Calculated properties

Crystal, Space group, Case, Theory, Remark, Result
Sn2Fe3, "Pnma, no. 62", -, r²SCAN, -, total m_s (with SOC) 7.49 μB per formula unit
CdAg2GeTe2Se2, "C2, no. 5", vacant cadmium site, DD-RSH-CAM, -, double acceptor level (-/2-) above E_v 0.60 eV; double acceptor level (-/2-) below E_c 0.41 eV
Ir2Ni, P-3m1, +2% uniaxial strain along [11-20], r²SCAN, without LO-TO splitting, ω_max(Γ) 263 cm⁻¹
AlRuTh, "Pnma, no. 62", -, r²SCAN, -, 6d orbital population per Th atom (occupied states) 2.8; mean energy of the filled thorium 6d states measured from the Fermi level -2.52 eV; 5f orbital population per Th atom (occupied states) 0.6; mean energy of the filled thorium 5f states measured from the Fermi level -1.69 eV; 4d orbital population per Ru atom (occupied states) 7.4; mean energy of the filled ruthenium 4d states measured from the Fermi level -2.20 eV
InB3N4, "Cm, no. 8", -, GFN1-xTB (tight binding), doubtful: it relaxed to a cell whose proportions differ from the given one's by over 8%, lowest zone-center optical phonon frequency (negative if imaginary) 59.89 cm⁻¹
ZnSb2Te, "R3m, no. 160", -, rev-vdW-DF2, -, volume 31.5 Å^3/atom
InAu3Ba4, "Pmm2, no. 25", -, r²SCAN, -, Bader partial charge averaged over Ba sites 1.17 e; Bader partial charge averaged over Au sites -1.27 e; Bader partial charge averaged over In sites -0.86 e
AgSbTe2(01-15) slab, "R-3m, no. 166", -, r²SCAN, -, surface energy 0.21 J/m²
AuIr3Sr2Ge4, "P-4m2, no. 115", -, r²SCAN, -, 5d orbital population per Ir atom (occupied states) 8.2; mean energy of the filled iridium 5d states measured from the Fermi level -2.75 eV; 5d orbital population per Au atom (occupied states) 9.6; mean energy of the filled gold 5d states measured from the Fermi level -5.50 eV; 4s orbital population per Ge atom (occupied states) 1.5; mean energy of the filled germanium 4s states measured from the Fermi level -9.19 eV
SrTe3, "P-421m, no. 113", -, r2SCAN+rVV10, -, distance to the convex hull 72 meV atom⁻¹; atomization energy per atom 3.31 eV per atom; mass per unit volume 5.96 g/cm³; ΔE_f with SOC -0.943 eV per atom
TaSiAs, P4/nmm, dilute Cu solute, r²SCAN, it replaces Si, enthalpy of solution at saturation 0.27 eV; solute misfit volume -1.6 Å³ per solute atom
CrKSe2, "R-3m, no. 166", -, r²SCAN, -, magnitude of the Cr quadrupole coupling constant 3.24 MHz; highest pure quadrupole resonance frequency of chromium 1.62 MHz; V_zz(Se) -4.25 ×10²¹ V/m²; EFG asymmetry (Se) 0.00
Ti2InSr3O9, "P-3m1, no. 164", -, r²SCAN, -, real part of the dielectric function at 633 nm 3.5; imaginary part of the dielectric function at 633 nm 0.14
Al3Pt4La2Si, "P-4m2, no. 115", "nickel atom occupying a platinum lattice site (site 1 of 3), 1 of 16 replaced", GGA-PBEsol, -, substitutional energy 1.31 eV
Mn2CaGe2, "I4/mmm, no. 139", neutral vacant manganese site, r²SCAN, -, total magnetic moment change ΔM upon vacancy formation 3.95 μ_B
ordered Zn2Se0.5S0.5Po, "I-4, no. 82", -, PET-MAD-S 1.6 (machine-learned potential), -, lowest zone-center optical phonon frequency (negative if imaginary) 51.58 cm⁻¹